{"compound": "tetragonal Nb5Au4Si4 (niobium gold silicide)", "space_group": "I4/m", "method": "DFT (r2SCAN)", "energy above the convex hull [meV per atom]": 60, "energy of cohesion [eV/atom]": 5.38, "DOS(EF) [per eV per atom]": 0.41, "band value of the electronic specific heat coefficient [mJ/(mol K²)]": 12.6, "density [g/cm³]": 10.66, "E_form (SOC) [eV/atom]": -0.435}
{"compound": "SrIn5Ga", "space_group": "P4/mmm", "method": "DFT (r2SCAN)", "energy above the convex hull [meV per atom]": 90, "energy of cohesion [eV/atom]": 2.59, "DOS(EF) [per eV per atom]": 0.37, "band value of the electronic specific heat coefficient [mJ/(mol K²)]": 6.16, "density [g/cm³]": 6.42}
{"compound": "orthorhombic Tb2Ni2In intermetallic", "space_group": "Cmmm", "method": "DFT (r2SCAN)", "energy above the convex hull [meV per atom]": 0.0, "DOS(EF) [per eV per atom]": 0.53, "band value of the electronic specific heat coefficient [mJ/(mol K²)]": 6.30, "density [g/cm³]": 9.00}
{"compound": "BaIrAl3", "space_group": "Pm-3m", "method": "DFT (r2SCAN)", "energy above the convex hull [meV per atom]": 100, "energy of cohesion [eV/atom]": 4.54, "DOS(EF) [per eV per atom]": 0.17, "band value of the electronic specific heat coefficient [mJ/(mol K²)]": 2.05, "density [g/cm³]": 6.04, "E_form (SOC) [eV/atom]": -0.542}
{"compound": "rhombohedral V7Ni6 intermetallic", "space_group": "R-3m", "method": "DFT (r2SCAN)", "energy above the convex hull [meV per atom]": 27, "energy of cohesion [eV/atom]": 4.84, "DOS(EF) [per eV per atom]": 0.90, "band value of the electronic specific heat coefficient [mJ/(mol K²)]": 27.7, "density [g/cm³]": 7.48}
{"compound": "monoclinic BaSr5Bi4 intermetallic", "space_group": "C2/m", "method": "r2SCAN+rVV10", "energy above the convex hull [meV per atom]": 67, "energy of cohesion [eV/atom]": 3.27, "DOS(EF) [per eV per atom]": 0.03, "band value of the electronic specific heat coefficient [mJ/(mol K²)]": 0.7, "density [g/cm³]": 5.68, "E_form (SOC) [eV/atom]": -1.041}
{"compound": "orthorhombic HfIn2 intermetallic", "space_group": "Pnma", "method": "DFT (r2SCAN)", "energy above the convex hull [meV per atom]": 24, "energy of cohesion [eV/atom]": 3.95, "DOS(EF) [per eV per atom]": 0.31, "band value of the electronic specific heat coefficient [mJ/(mol K²)]": 2.22, "density [g/cm³]": 10.32, "E_form (SOC) [eV/atom]": -0.232}
{"compound": "monoclinic Mg2Au9 intermetallic", "space_group": "C2/m", "method": "DFT (r2SCAN)", "energy above the convex hull [meV per atom]": 0.0, "energy of cohesion [eV/atom]": 3.42, "DOS(EF) [per eV per atom]": 0.25, "band value of the electronic specific heat coefficient [mJ/(mol K²)]": 6.4, "density [g/cm³]": 15.84, "E_form (SOC) [eV/atom]": -0.308}
{"compound": "monoclinic Pd3Te2 (palladium telluride)", "space_group": "P2_1/m", "method": "DFT (r2SCAN)", "energy above the convex hull [meV per atom]": 85, "energy of cohesion [eV/atom]": 3.68, "DOS(EF) [per eV per atom]": 0.51, "band value of the electronic specific heat coefficient [mJ/(mol K²)]": 5.95, "density [g/cm³]": 8.88, "E_form (SOC) [eV/atom]": -0.303, "experiment": "Pd3Te2 (Rh3Te2 type, Cmcm): density 9.87 g/cm³ (X-ray density, X-ray diffraction)"}
{"compound": "rhombohedral EuZr4S8 (europium zirconium sulfide)", "space_group": "R-3m", "method": "DFT (r2SCAN)", "energy above the convex hull [meV per atom]": 0.0, "energy of cohesion [eV/atom]": 5.68, "DOS(EF) [per eV per atom]": 0.38, "band value of the electronic specific heat coefficient [mJ/(mol K²)]": 11.6, "density [g/cm³]": 4.07}
{"compound": "monoclinic CsYInSe3 (cesium yttrium indium selenide)", "space_group": "P2_1/m", "method": "r2SCAN+rVV10", "energy above the convex hull [meV per atom]": 73, "energy of cohesion [eV/atom]": 4.16, "DOS(EF) [per eV per atom]": 0.18, "band value of the electronic specific heat coefficient [mJ/(mol K²)]": 2.64, "density [g/cm³]": 4.77}
{"compound": "ZrRh2Al5", "space_group": "I4/mmm", "method": "DFT (r2SCAN)", "energy above the convex hull [meV per atom]": 78, "energy of cohesion [eV/atom]": 5.14, "DOS(EF) [per eV per atom]": 0.51, "band value of the electronic specific heat coefficient [mJ/(mol K²)]": 9.52, "density [g/cm³]": 5.79}